First-principles data

formula & symmetry & case & functional & remark & result \\
\hline
TaNb5 & Cmmm, #65 & in the unit cell of TaMo5 & DFT-PBEsol & - & DOS within ~0.2 eV of E_F 1.284 states/eV per atom \\
AuInTeSe & P4mm, #99 & - & PBEsol+D3 & - & DOS within ~0.2 eV of E_F 0.419 states/eV per atom \\
CaCoF6 & R-3m & on the lattice of BaCoF6 & DFT-PBEsol & - & DOS within ~0.2 eV of E_F 0.791 states/eV per atom; spin polarization near E_F -99.98 %; largest atomic spin magnetic moment 0.748 Bohr magnetons \\
InYPd5AsP & P4mm, #99 & - & DFT-HSE06 & - & DOS within ~0.2 eV of E_F 0.281 states/eV per atom \\
Y3RhAgPdGa3 & P-6, #174 & - & DFT-r2SCAN & - & DOS within ~0.2 eV of E_F 0.764 states/eV per atom \\
Ta3Ti2W3 & Immm, #71 & under uniaxial strain of +0.8% in the [001] direction & BLYP & - & DOS within ~0.2 eV of E_F 1.065 states/eV per atom \\
ScAu4Sn & P6/mmm, #191 & in the unit cell of YAu4Sn & r²SCAN+SOC & - & DOS within ~0.2 eV of E_F 0.436 states/eV per atom \\
ordered Hf0.5Zr0.5B & P4/mmm, #123 & in the unit cell of HfZrC2 & vdW-DF-C09 & - & DOS within ~0.2 eV of E_F 0.501 states/eV per atom; mean Fermi speed 7.072 10⁵ m/s \\
CaIrSn & P4/nmm, #129 & at 1.5 gigapascals & AM05 & - & DOS within ~0.2 eV of E_F 0.475 states/eV per atom \\
YAu4In & Cmmm, #65 & in the unit cell of YZn4In & DFT (LDA) & - & DOS within ~0.2 eV of E_F 0.486 states/eV per atom \\
TiNi7 & P-6m2, #187 & in the unit cell of VNi7 & AM05 & doubtful & DOS within ~0.2 eV of E_F 1.602 states/eV per atom; spin polarization near E_F -29.39 % \\
Zr4O2SbS & P-6m2, #187 & - & DFT-HSE06 & - & DOS within ~0.2 eV of E_F 0.370 states/eV per atom \\
ordered ZrSi0.5Ge1.5 & C2, #5 & - & DFT (LDA) & - & DOS within ~0.2 eV of E_F 0.341 states/eV per atom \\
LaPtGe & P63/mmc, #194 & - & DFT (LDA) & - & DOS within ~0.2 eV of E_F 0.947 states/eV per atom \\
HfRu2P2 & I4/mmm & - & DFT-PBEsol & - & DOS within ~0.2 eV of E_F 0.338 states/eV per atom; Voigt–Reuss–Hill shear modulus 95.38 GPa; Hill Young's modulus E_H 252.3 GPa; stiffness matrix element C11 384.1 GPa; stiffness matrix element C12 148.5 GPa; stiffness matrix element C13 164.2 GPa \\
Ge3C & R3m, #160 & -2.25% strain along the [11-20] axis, no transverse cell relaxation & DFT-PBEsol & doubtful: the average over energy may be far from the value at the Fermi level itself, and can even change the other way & DOS within ~0.2 eV of E_F 0.187 states/eV per atom \\
NbNiPd & I4mm & - & DFT-r2SCAN & - & DOS within ~0.2 eV of E_F 0.578 states/eV per atom; mean Fermi speed 3.607 10⁵ m/s \\
VMnAl2 & P4/mmm, #123 & - & DFT (LDA) & - & DOS within ~0.2 eV of E_F 0.661 states/eV per atom; spin polarization near E_F -19.05 %; largest atomic spin magnetic moment 1.929 Bohr magnetons \\
Ba2Pt3CuSn4 & P-4m2 & +4.5% uniaxial strain along [001] & DFT-HSE06 & - & DOS within ~0.2 eV of E_F 0.437 states/eV per atom; uniaxial normal stress (compression negative) 3.227 GPa \\
V2NbGe2 & P4/mbm, #127 & - & DFT-r2SCAN & - & DOS within ~0.2 eV of E_F 0.797 states/eV per atom \\
ZrTiNi2Ge4 & P4mm, #99 & at 10 gigapascals & DFT-PBEsol & - & DOS within ~0.2 eV of E_F 0.655 states/eV per atom \\
TaVNi6 & Pmm2 & +3.6% biaxial strain in the (010) plane, other dimensions held & DFT-PBEsol & - & DOS within ~0.2 eV of E_F 0.797 states/eV per atom; strain energy per atom 46.36 meV atom⁻¹; half-trace of the in-plane stress tensor (compression negative) 16.69 GPa \\
PtPdAgIn & Pmmm, #47 & - & rMS-RPBEl & - & DOS within ~0.2 eV of E_F 0.220 states/eV per atom; mean Fermi speed 5.970 10⁵ m/s \\
C49 hafnium disilicide & Cmcm, #63 & - & DFT-r2SCAN & - & DOS within ~0.2 eV of E_F 0.233 states/eV per atom \\
NbMoCr2N2 & P4mm, #99 & under biaxial strain of -0.5% in the (001) plane & DFT-r2SCAN & - & DOS within ~0.2 eV of E_F 0.379 states/eV per atom; strain energy per atom 1.402 meV atom⁻¹; half-trace of the in-plane stress tensor (compression negative) -3.935 GPa \\
PdCu8 & - & thin (100)-oriented layer, t_film ≈ 12 Å, surface ∥ parent {110}_cubic, outermost Cu → Zn & DFT-PBEsol & - & DOS within ~0.2 eV of E_F 0.336 states/eV per atom \\
La2Rh4FeAs3 & P-4m2, #115 & - & DFT-r2SCAN & - & DOS within ~0.2 eV of E_F 0.546 states/eV per atom; spin polarization near E_F -27.06 %; Voigt–Reuss–Hill shear modulus 57.41 GPa; Hill Young's modulus E_H 152.1 GPa; stiffness matrix element C11 216.0 GPa; stiffness matrix element C12 89.62 GPa \\
MgYRh4 & F-43m & - & TM & - & DOS within ~0.2 eV of E_F 0.807 states/eV per atom \\
SrYZn2Ga2 & P-3m1 & - & DFT-HSE06 & - & DOS within ~0.2 eV of E_F 0.330 states/eV per atom \\
K2ZrTaO6 & Fm-3m, #225 & (001)-plane biaxial strain: +2.25%, cell clamped out of plane & DFT-PBEsol & - & DOS within ~0.2 eV of E_F 0.542 states/eV per atom; strain energy per atom 16.42 meV atom⁻¹; half-trace of the in-plane stress tensor (compression negative) 8.470 GPa \\
Sn3Se4Te2 & P-3m1, #164 & in the unit cell of Pt3Se4Te2 & PBEsol+SOC & - & DOS within ~0.2 eV of E_F 0.328 states/eV per atom \\
body-centered cubic niobium metal & - & [110], [001] shear strain component = +3.6% & DFT-r2SCAN & - & DOS within ~0.2 eV of E_F 1.481 states/eV per atom; mean Fermi speed 5.725 10⁵ m/s \\